Simulation summary

At the DFT-r2SCAN level, LiPdCd (P3m1) shows a hull distance of 6 meV/atom, an atomization energy per atom of 2.67 eV per atom, a density of states at the Fermi level of 0.27 per eV per atom, an unrenormalised electronic heat capacity coefficient of 1.89 mJ/(mol K²) and a mass density of 7.90 g/cm3.
At the DFT-r2SCAN level, Zn3Ga8 (Pm-3m) shows a hull distance of 58 meV/atom, an atomization energy per atom of 2.41 eV per atom, a density of states at the Fermi level of 0.30 per eV per atom, an unrenormalised electronic heat capacity coefficient of 7.7 mJ/(mol K²) and a mass density of 6.30 g/cm3.
According to DFT-r2SCAN, cubic PtCd4 (#229) has a hull distance of 0.0 meV/atom, an atomization energy per atom of 2.26 eV per atom, a density of states at the Fermi level of 0.23 per eV per atom, an unrenormalised electronic heat capacity coefficient of 2.70 mJ/(mol K²), a mass density of 8.87 g/cm3 and a formation energy with SOC of -0.254 eV per atom.
According to DFT-r2SCAN, tetragonal TiTaMn (#107) has a hull distance of 35 meV/atom, an atomization energy per atom of 5.35 eV per atom, a density of states at the Fermi level of 0.90 per eV per atom, an unrenormalised electronic heat capacity coefficient of 6.36 mJ/(mol K²), a mass density of 10.57 g/cm3 and a formation energy with SOC of -0.065 eV per atom.
At the DFT-r2SCAN level, Y2Ga2Te (R-3m) shows a hull distance of 0.0 meV/atom, an atomization energy per atom of 4.40 eV per atom, a density of states at the Fermi level of 0.16 per eV per atom, an unrenormalised electronic heat capacity coefficient of 1.90 mJ/(mol K²), a mass density of 6.07 g/cm3 and a formation energy with SOC of -1.159 eV per atom.
At the DFT-r2SCAN level, orthorhombic Ce3NiPt2InSn2 (#38) shows a hull distance of 0.0 meV/atom, an atomization energy per atom of 5.06 eV per atom, a density of states at the Fermi level of 0.81 per eV per atom, an unrenormalised electronic heat capacity coefficient of 17.19 mJ/(mol K²), a mass density of 10.01 g/cm3 and a formation energy with SOC of -0.959 eV per atom.
According to DFT-r2SCAN, tetragonal CaCo2B2N (#139) has a hull distance of 74 meV/atom, an atomization energy per atom of 5.40 eV per atom, a density of states at the Fermi level of 0.38 per eV per atom, an unrenormalised electronic heat capacity coefficient of 5.40 mJ/(mol K²) and a mass density of 5.17 g/cm3.
At the DFT-r2SCAN level, orthorhombic La3PtGa3 (#44) shows a hull distance of 79 meV/atom, an atomization energy per atom of 4.55 eV per atom, a density of states at the Fermi level of 0.96 per eV per atom, an unrenormalised electronic heat capacity coefficient of 15.75 mJ/(mol K²), a mass density of 7.47 g/cm3 and a formation energy with SOC of -0.832 eV per atom.
According to DFT-r2SCAN, BaMgZn2In2 (P-3m1) has a hull distance of 94 meV/atom, an atomization energy per atom of 2.23 eV per atom, a density of states at the Fermi level of 0.41 per eV per atom, an unrenormalised electronic heat capacity coefficient of 5.76 mJ/(mol K²) and a mass density of 5.70 g/cm3.
According to DFT-r2SCAN, monoclinic Sc3Zn4Ge4 (#12) has a hull distance of 93 meV/atom, an atomization energy per atom of 3.46 eV per atom, a density of states at the Fermi level of 0.29 per eV per atom, an unrenormalised electronic heat capacity coefficient of 7.6 mJ/(mol K²) and a mass density of 5.96 g/cm3.
At the DFT-r2SCAN level, Sr2Cu6As3 (P-62m) shows a hull distance of 74 meV/atom, an atomization energy per atom of 3.69 eV per atom, a density of states at the Fermi level of 0.24 per eV per atom, an unrenormalised electronic heat capacity coefficient of 6.2 mJ/(mol K²) and a mass density of 6.13 g/cm3.
According to r²SCAN+rVV10, tetragonal Y5Sb4P (#139) has a hull distance of 45 meV/atom, an atomization energy per atom of 5.10 eV per atom, a density of states at the Fermi level of 0.11 per eV per atom, an unrenormalised electronic heat capacity coefficient of 2.5 mJ/(mol K²), a mass density of 5.66 g/cm3 and a formation energy with SOC of -1.458 eV per atom.
At the DFT-r2SCAN level, hexagonal SrCa2Al6 (#191) shows a hull distance of 85 meV/atom, an atomization energy per atom of 3.31 eV per atom, a density of states at the Fermi level of 0.46 per eV per atom, an unrenormalised electronic heat capacity coefficient of 9.72 mJ/(mol K²) and a mass density of 2.51 g/cm3.
At the DFT-r2SCAN level, tetragonal Ba3LaMg4 (#123) shows a hull distance of 35 meV/atom, an atomization energy per atom of 2.17 eV per atom, a density of states at the Fermi level of 0.76 per eV per atom, an unrenormalised electronic heat capacity coefficient of 14.32 mJ/(mol K²) and a mass density of 3.44 g/cm3.
At the DFT-r2SCAN level, monoclinic Pr2Re3B6 (#15) (remark: 4f levels left out) shows a hull distance of 8 meV/atom, a density of states at the Fermi level of 0.40 per eV per atom, an unrenormalised electronic heat capacity coefficient of 10.4 mJ/(mol K²), a mass density of 10.86 g/cm3 and a formation energy with SOC of -0.452 eV per atom.
At the DFT-r2SCAN level, CaAu11Si (C2/m) shows a hull distance of 40 meV/atom, an atomization energy per atom of 3.59 eV per atom, a density of states at the Fermi level of 0.30 per eV per atom, an unrenormalised electronic heat capacity coefficient of 9.1 mJ/(mol K²), a mass density of 15.24 g/cm3 and a formation energy with SOC of -0.181 eV per atom.
According to r²SCAN+rVV10, orthorhombic Cs3GaTe4 (#44) has a hull distance of 97 meV/atom, an atomization energy per atom of 2.82 eV per atom, a density of states at the Fermi level of 0.40 per eV per atom, an unrenormalised electronic heat capacity coefficient of 7.60 mJ/(mol K²), a mass density of 4.29 g/cm3 and a formation energy with SOC of -0.902 eV per atom.
According to DFT-r2SCAN, rhombohedral BiNi2SnO6 (#146) has a hull distance of 103 meV/atom, an atomization energy per atom of 4.50 eV per atom, a density of states at the Fermi level of 0.06 per eV per atom, an unrenormalised electronic heat capacity coefficient of 1.5 mJ/(mol K²), a mass density of 7.75 g/cm3 and a formation energy with SOC of -1.256 eV per atom.
At the r²SCAN+rVV10 level, monoclinic Y6Ge2TeSe3 (#12) shows a hull distance of 31 meV/atom, an atomization energy per atom of 5.46 eV per atom, a density of states at the Fermi level of 0.28 per eV per atom, an unrenormalised electronic heat capacity coefficient of 7.9 mJ/(mol K²), a mass density of 5.71 g/cm3 and a formation energy with SOC of -1.730 eV per atom.
At the r²SCAN+rVV10 level, Ta2SeS3 (P-6m2) shows a hull distance of 13 meV/atom, an atomization energy per atom of 5.90 eV per atom, a density of states at the Fermi level of 0.47 per eV per atom, an unrenormalised electronic heat capacity coefficient of 6.66 mJ/(mol K²), a mass density of 7.31 g/cm3 and a formation energy with SOC of -1.129 eV per atom.
At the DFT-r2SCAN level, cubic CaCu7O12 (#204) shows a hull distance of 59 meV/atom, an atomization energy per atom of 4.03 eV per atom, a density of states at the Fermi level of 0.41 per eV per atom, an unrenormalised electronic heat capacity coefficient of 19.2 mJ/(mol K²) and a mass density of 5.99 g/cm3.
According to DFT-r2SCAN, Na5IrO6 (C2/m) has a hull distance of 0.0 meV/atom, an atomization energy per atom of 3.89 eV per atom, a density of states at the Fermi level of 0.41 per eV per atom, an unrenormalised electronic heat capacity coefficient of 11.6 mJ/(mol K²), a mass density of 4.72 g/cm3 and a formation energy with SOC of -1.438 eV per atom.
According to DFT-r2SCAN, antiperovskite Gd3AlC has a hull distance of 0.0 meV/atom, an atomization energy per atom of 5.05 eV per atom, a density of states at the Fermi level of 0.08 per eV per atom, an unrenormalised electronic heat capacity coefficient of 0.95 mJ/(mol K²) and a mass density of 7.02 g/cm3.
According to DFT-r2SCAN, LiInSbS4 (Imma) has a hull distance of 52 meV/atom, an atomization energy per atom of 3.32 eV per atom, a density of states at the Fermi level of 0.38 per eV per atom, an unrenormalised electronic heat capacity coefficient of 6.23 mJ/(mol K²), a mass density of 3.95 g/cm3 and a formation energy with SOC of -0.699 eV per atom.
At the DFT-r2SCAN level, VCuAu2 (P4/mmm) shows a hull distance of 13 meV/atom, an atomization energy per atom of 3.97 eV per atom, a density of states at the Fermi level of 0.36 per eV per atom, an unrenormalised electronic heat capacity coefficient of 3.36 mJ/(mol K²), a mass density of 13.84 g/cm3 and a formation energy with SOC of -0.136 eV per atom.
At the r²SCAN+rVV10 level, tetragonal Cs4Sc6CCl13 (#141) shows a hull distance of 0.0 meV/atom, an atomization energy per atom of 4.47 eV per atom, a density of states at the Fermi level of 0.27 per eV per atom, an unrenormalised electronic heat capacity coefficient of 15.4 mJ/(mol K²) and a mass density of 3.58 g/cm3.
At the DFT-r2SCAN level, trigonal TiVGeC (#164) shows a hull distance of 3 meV/atom, an atomization energy per atom of 5.93 eV per atom, a density of states at the Fermi level of 0.36 per eV per atom, an unrenormalised electronic heat capacity coefficient of 3.36 mJ/(mol K²) and a mass density of 6.10 g/cm3.
According to DFT-r2SCAN, monoclinic Pd8PTe2 (#12) has a hull distance of 69 meV/atom, an atomization energy per atom of 4.02 eV per atom, a density of states at the Fermi level of 0.45 per eV per atom, an unrenormalised electronic heat capacity coefficient of 11.6 mJ/(mol K²), a mass density of 10.39 g/cm3 and a formation energy with SOC of -0.304 eV per atom.
At the r²SCAN+rVV10 level, MgSb3 (Cmcm) shows a hull distance of 125 meV/atom, an atomization energy per atom of 2.63 eV per atom, a density of states at the Fermi level of 0.56 per eV per atom, an unrenormalised electronic heat capacity coefficient of 5.24 mJ/(mol K²), a mass density of 5.76 g/cm3 and a formation energy with SOC of -0.085 eV per atom.
At the DFT-r2SCAN level, monoclinic La4V5Si4O22 (#12) shows a hull distance of 0.0 meV/atom, an atomization energy per atom of 6.63 eV per atom, a density of states at the Fermi level of 0.16 per eV per atom, an unrenormalised electronic heat capacity coefficient of 13.3 mJ/(mol K²) and a mass density of 5.10 g/cm3.
At the DFT-r2SCAN level, ScWB3 (Cmcm) shows a hull distance of 39 meV/atom, an atomization energy per atom of 6.84 eV per atom, a density of states at the Fermi level of 0.16 per eV per atom, an unrenormalised electronic heat capacity coefficient of 1.90 mJ/(mol K²), a mass density of 8.74 g/cm3 and a formation energy with SOC of -0.722 eV per atom.
At the r²SCAN+rVV10 level, monoclinic AgAuSn2Te4 (#10) shows a hull distance of 23 meV/atom, an atomization energy per atom of 3.16 eV per atom, a density of states at the Fermi level of 0.32 per eV per atom, an unrenormalised electronic heat capacity coefficient of 6.08 mJ/(mol K²), a mass density of 8.12 g/cm3 and a formation energy with SOC of -0.159 eV per atom.